Computed values

Crystal	Space group	Method	Theoretical min. direct gap [eV]	Density [g/cm^3]
K2SrGe4	R3m	HSE06 hybrid DFT	1.56	3.52